Compound, Symmetry, Functional, Unit cell volume [Å³], Number of formula units Z, Volume per atom [Å³]
WV2O6, P42/mnm, r2SCAN+U, 191.9, 2, 10.66